Computed values

Rb₂PbSnCl₆ in P2₁/c by r2SCAN+rVV10 → electron density-of-states effective mass 0.62 mₑ, CB effective density of states at room temperature 1.2e+19 cm^-3, energy separation to the next conduction band 0.12 eV, mh 0.33 mₑ, hole density-of-states effective mass 0.32 mₑ, effective DOS Nv (T = 300 K) 4.5e+18 cm^-3
NaMo₂O₂(PO₄)(P₂O₇) in P1̄ by r2SCAN+U shifted to the HSE06 gap → static refractive index n(0) 1.80, high-frequency dielectric constant 3.24, real part of the complex refractive index at 589 nm 1.84, zero-frequency electronic birefringence Δn(0) 0.112, birefringence at a wavelength of 589 nm 0.122, reciprocal dispersive power 25
Pa₂MoSi₂ in P4/mbm by r2SCAN → interband ε2 at 3 eV 17, interband ε2 at 5 eV 9.1
CuMnCr4Se8 in F-43m by r2SCAN → net magnetization 0.64 T, spin polarization of the density of states at the Fermi level 100 %
2H-MoS₂ in P6₃/mmc, Mo vacancy defect (Vac(Mo)) by HSE06 (remark: v_Mo(-3) may not be converged) → μ_spin(q = -3) 1 μB
Ni₂CuB in C2/m by r2SCAN → average Bader volume per Ni atom 10.0 Å³, average Bader volume per Cu atom 11.4 Å³, average Bader volume per B atom 6.6 Å³
HfZr₅Ru₄ in P4/mmm by r2SCAN → calculated bandgap energy 0.00 eV
HfV₃Si₂C₂ in P3m1 by PET-OMat-S (machine-learned potential) → average volume per atom 12.4 A^3/atom
BaYCu₂Ge₂ in P3̄m1 by r2SCAN → formation energy from the elements -0.61 eV atom⁻¹
La2ZnMnO6 in P21/c by r2SCAN+U → 3d orbital population per Mn atom (occupied states) 4.8, centroid of the occupied Mn 3d PDOS (E_VBM = 0) -3.65 eV, 2p orbital population per O atom (occupied states) 4.9, centroid of the occupied O 2p PDOS (E_VBM = 0) -2.24 eV
Ca₃Pd₅Al₆ in Pmmn by r2SCAN → average Bader volume per Ca atom 13.2 Å³, average Bader volume per Pd atom 30.0 Å³, average Bader volume per Al atom 11.3 Å³
SrCu₂Ge in P6₃/mmc by r2SCAN → electric field gradient (EFG) Vzz at strontium nuclei -5.33 ×10²¹ V/m², ηQ(Sr) 0.00, unsigned quadrupole coupling constant (QCC) of Sr 39.3 MHz, highest Sr NQR frequency 6.55 MHz, electric field gradient (EFG) Vzz at copper nuclei 6.04 ×10²¹ V/m², ηQ(Cu) 0.00
PbCdSe₂ in P4/nmm by PBEsol+SOC (remark: doubtful: it includes the strain energy of another functional's geometry) → formation energy from the elements -0.45 eV atom⁻¹
NiPdTe in Pnma by r2SCAN → maximum ρλ over the transport axes 24.3 ×10⁻¹⁶ Ω m²
Ta₂Ni₉Ge in P4/mmm by r2SCAN → reflectance at 450 nm 61 %, reflectance at 550 nm 58 %, reflectance at 633 nm 57 %, reflectance at 650 nm 57 %
YScAg₄ in P4/mmm by r2SCAN → bulk modulus 90 GPa